Calculated properties

We ran r2SCAN+rVV10 with HSE06 band edges on interstitial O in VO(PO4) (P4/n) (remark: further charges may be stable) and found that its no. of unpaired electrons for defect charge +2 is 2 and its no. of unpaired electrons for defect charge 0 is 0.00.